Simulation summary

Calculations on EuNpO₄ [R3̄m] with r2SCAN+U yield an onset of interband transitions of 1.04 eV, an absorptance averaged over the solar spectrum in the opaque limit of 79 %, a T_vis of a 10 nm film of 69 % and an avg. Im ε_inter for λ from 800 to 2500 nm of 0.64.

With r²SCAN, we obtain for TaRuOsAl [F4̄3m] an onset of interband transitions of 0.85 eV, an absorptance averaged over the solar spectrum in the opaque limit of 50 %, a T_vis of a 10 nm film of 17 % and an avg. Im ε_inter for λ from 800 to 2500 nm of 2.9.

Calculations on Rb2PaO4 [I4/mmm] with r²SCAN yield an onset of interband transitions of 0.35 eV, an absorptance averaged over the solar spectrum in the opaque limit of 83 %, a T_vis of a 10 nm film of 77 %, an energy width ΔE of the hyperbolic window of 0.27 eV and an avg. Im ε_inter for λ from 800 to 2500 nm of 1.8.